Task: estimate the r²SCAN result for a (21-1)-oriented surface of monoclinic PbSn2 (C2/m, monoclinic).
Answer: work function 4.24 eV

Q: What does r²SCAN give for orthorhombic Ni29Al5P5 (Pmmm, orthorhombic)?
A: The E_form is -0.45 eV/atom.

Task: estimate the r²SCAN + SOC result for n-type conduction in tetragonal Zn2SnTe4 (P-42m, tetragonal) (remark: The undoped crystal's own electrons and holes change the coefficient by 10 μV/K or more up to 10¹⁹ per cm³ at 300 K, up to 10¹⁹ at 600 K and up to 10²⁰ at 900 K, and the second set's often at heavier doping and lower temperature too. Those values hang on the gap, and on giving electrons and holes the same relaxation time. r2SCAN usually makes a gap too narrow. HSE06 gives these bands a gap of 0.19 eV).
Answer: thermoelectric power at 600 K and a carrier density of 1e+18 cm⁻³ -67 μV K⁻¹, thermoelectric power at 600 K and a carrier density of 1e+19 cm⁻³ -102 μV K⁻¹ and thermoelectric power at 600 K and a carrier density of 1e+20 cm⁻³ -98 μV K⁻¹

Q: What does r²SCAN+U give for rhombohedral La2MgMnO6 (R-3, rhombohedral)?
A: The La 5d orbital occupancy per atom is 1.2, the band center ε_5d − E_VBM of occupied La states is -2.38 eV, the La 4f orbital occupancy per atom is 0.2, the band center ε_4f − E_VBM of occupied La states is -1.51 eV, the Mn 3d orbital occupancy per atom is 4.8 and the band center ε_3d − E_VBM of occupied Mn states is -3.54 eV.

Q: What does r²SCAN+U give for monoclinic LiUF4 (C2/c, monoclinic)?
A: The distance to the convex hull is 48 meV atom⁻¹ and the density is 6.51 g/cm3.

Q: What does r²SCAN give for Mg2La on AlGaSb2(110)?
A: The specific interface energy γ_i is -0.94 J m⁻².

Q: What does r²SCAN give for orthorhombic Cr3PtB3 (Cmcm, orthorhombic)?
A: The volume dependence of the magnetic moment, ∂ln m/∂ln V is 2.08 and the modulus of hydrostatic compression is 175 GPa.

Q: What does r²SCAN give for monoclinic Ba3AuZn3 (C2/m, monoclinic)?
A: The bandgap calculated with spin–orbit coupling (SOC) is 0.00 eV.

Task: estimate the HSE06 result for tetragonal Na2ThPuF8 (I-4m2, tetragonal).
Answer: theoretical band gap 0.80 eV

Q: What does rev-vdW-DF2 give for rhombohedral Bi4SSeTe4 (R3m, rhombohedral) ([11-20] axis strained uniaxially by -2%)?
A: The theoretical smallest direct gap is 0.159 eV.

Task: estimate the DD-RSH-CAM with spin-orbit coupling result for zinc-blende beryllium polonide.
Answer: theoretical band gap 1.56 eV

Task: estimate the HSE06 result for rhombohedral ditungsten nitride (R-3m, rhombohedral) (under an applied pressure of 8 GPa) (remark: without LO-TO splitting).
Answer: top zone-centre optical mode 692 cm-1